| Compound | Space group | Method | Gravimetric heat capacity at constant volume (298 K) [kJ/(kg K)] |
|---|---|---|---|
| NaAsS2 | P21/c | r2SCAN | 0.567 |
| YTiSbO₆ | P-31c | r2SCAN | 0.471 |
| Ca₂(AsO₄)Cl | Pbcm | r2SCAN | 0.618 |
| GdMoN₃ | C2/c | r2SCAN | 0.314 |